Calculated properties

At the DFT-r2SCAN level, SrNi2Si2 [Fddd] shows an electric field gradient (EFG) Vzz at strontium nuclei of -2.98 ×10²¹ V/m², a ηQ(Sr) of 0.98, a magnitude of CQ(Sr) of 22.0 MHz, a highest Sr NQR frequency of 3.36 MHz, an electric field gradient (EFG) Vzz at nickel nuclei of 0.77 ×10²¹ V/m² and a ηQ(Ni) of 0.21.

At the DFT-r2SCAN level, Ta3RhAl2C [Fd-3m] shows an electric field gradient (EFG) Vzz at aluminum nuclei of 0.52 ×10²¹ V/m², a ηQ(Al) of 0.00, a magnitude of CQ(Al) of 1.86 MHz, a highest Al NQR frequency of 0.558 MHz, an electric field gradient (EFG) Vzz at carbon nuclei of -0.38 ×10²¹ V/m² and a ηQ(C) of 0.00.

At the DFT-r2SCAN level, Sr3Pd4Sn2As2 [P-3m1] shows an electric field gradient (EFG) Vzz at tin nuclei of 2.56 ×10²¹ V/m², a ηQ(Sn) of 0.00, an electric field gradient (EFG) Vzz at arsenic nuclei of -7.10 ×10²¹ V/m², a ηQ(As) of 0.00, a magnitude of CQ(As) of 53.4 MHz and a highest As NQR frequency of 26.7 MHz.

At the DFT-r2SCAN level, NbCd3 [Pm-3m] shows an electric field gradient (EFG) Vzz at niobium nuclei of 0.00 ×10²¹ V/m², an electric field gradient (EFG) Vzz at cadmium nuclei of 12.9 ×10²¹ V/m² and a ηQ(Cd) of 0.00.